DFT-r2SCAN predicts that La3Si3Sb (Cmcm) has a formation energy of -0.90 eV/atom.
DFT-r2SCAN gives TaRu2Be (Fm-3m) a formation energy of -0.41 eV/atom.
DFT-r2SCAN gives cubic ZnV4S8 (F-43m, cubic) a formation energy of -1.14 eV/atom.
DFT-PBEsol predicts that trigonal LaRuSbO6 (P312, trigonal) has a bulk modulus of 145 GPa.
r2SCAN+rVV10 predicts that rhombohedral Sn2BiSb2 (R-3m, rhombohedral) has a states at the Fermi level of 0.45 per eV per atom.
DFT-r2SCAN predicts that tetragonal CaMg4Ge2 (P42/mnm, tetragonal) has a shear modulus of 33.4 GPa, a Young's modulus of 82.1 GPa, a Poisson ratio of 0.23, a density of 3.04 g/cm³, a hydrostatic bulk modulus of 50.2 GPa and a universal anisotropy index of 0.10.
HSE06 + spin-orbit coupling gives p-type carriers in orthorhombic CoSb2 (Pnnm, orthorhombic) a Seebeck coefficient at 900 K (doping 1e+18 per cm³) of -1 μV/K, a Seebeck coefficient at 900 K (doping 1e+19 per cm³) of -1 μV/K, a Seebeck coefficient at 900 K (doping 1e+20 per cm³) of -1 μV/K and a Seebeck coefficient at 900 K (doping 1e+21 per cm³) of 1 μV/K.
r2SCAN with HSE06 band edges gives O_i in monoclinic V2O5 (Cc, monoclinic) (remark: further charges may be stable) a zero phonon line (hole capture at charge 0) of 1.62 eV.
DFT-PBEsol gives monoclinic NiAg2 (C2/m, monoclinic) (at 16 gigapascals) a density of states within about 0.2 eV of the Fermi level of 0.644 states/eV per atom, a spin polarisation near the Fermi level of -13.80 % and a largest spin moment on one atom of 0.127 μB.
r2SCAN+U predicts that AgV6O15 (Cm) has a shear modulus of 43.2 GPa, a Young's modulus of 112 GPa, a Poisson ratio of 0.29, a density of 4.17 g/cm³, a hydrostatic bulk modulus of 78.6 GPa and a universal anisotropy index of 1.2.
DFT-r2SCAN gives orthorhombic CaLaCu2Ge4 (Amm2, orthorhombic) a field gradient Vzz (Ca) of -0.73 ×10²¹ V/m², a field gradient's asymmetry (Ca) of 0.26, a quadrupole coupling size (Ca) of 0.717 MHz, a highest NQR line (Ca) of 0.153 MHz, a field gradient Vzz (La) of -5.32 ×10²¹ V/m² and a field gradient's asymmetry (La) of 0.51.
optB86b-vdW gives orthorhombic In2Ga2N3As (Pmm2, orthorhombic) (+3.6% biaxial strain parallel to (010), zero out-of-plane strain) a density of states within about 0.2 eV of the Fermi level of 0.125 states/eV per atom.
DFT-r2SCAN gives a monoclinic Ag3PdF7(110) slab (Cm, monoclinic) (terminated by Ag over F, from the bulk band edges) a surface electron affinity of 6.43 eV.
AM05 predicts that MgAuB4 (P6/mmm) (2 + 2 superlattice) has a formation energy of 0.26 eV/atom.
DFT-r2SCAN predicts that cubic Ti2WPd (Fm-3m, cubic) (remark: with spin-orbit coupling) has an energy above competing phases of 84 meV/atom.
PET-OMat-S (machine-learned potential) predicts that monoclinic Ca4TeSIBr (P2/m, monoclinic) has a bulk modulus of 28 GPa.